Computed values

Calculations on BaSr2VO5 (I4/mcm) with DFT (r2SCAN) yield a volume of 16 Å³/atom.